Computed values

Crystal	Symmetry	observed	Functional	Result
ZnMn$_{10}$N$_8$	No. 12	-	r2SCAN	Mn–N nearest-neighbor distance 1.97 angstrom; Zn–N nearest-neighbor distance 2.10 angstrom
La2FePtO6	P-1	-	r2SCAN+U	distance to the convex hull 82 meV/atom; D$_{calc}$ 8.15 g/cm3; DFT+SOC formation energy -2.515 eV atom⁻¹
C$_{22}$H$_{12}$Br$_4$FeO$_2$S$_{16}$	No. 1	-	r2SCAN+rVV10	3d orbital population per Fe atom (occupied states) 6.1; Fe 3d-band center vs. E$_F$ (occupied states) -5.30 eV; 1s orbital population per H atom (occupied states) 0.6; H 1s-band center vs. E$_F$ (occupied states) -7.11 eV; 2p orbital population per C atom (occupied states) 2.5; C 2p-band center vs. E$_F$ (occupied states) -6.55 eV
Rb$_3$VO(CO$_3$)(O$_2$)$_2$	No. 8	-	HSE06	calculated bandgap energy 4.13 eV
C$_6$H$_{10}$N$_8$O$_8$Zn$_3$	No. 14	-	r2SCAN+rVV10	elastic stiffness C46 5.8 GPa
TaVCo6	Cmmm	-	PBEsol	magnetic moment per atom 0.52 μ_B/atom
SrSb$_5$	No. 12	-	r2SCAN+rVV10	avg. Bader charge (Sr) 1.40 e; avg. Bader charge (Sb) -0.28 e
hcp zinc metal	No. 194	a = 2.66, c = 4.93 Å	LAK	lattice parameter a 2.669 angstrom; c-axis lattice parameter 4.946 angstrom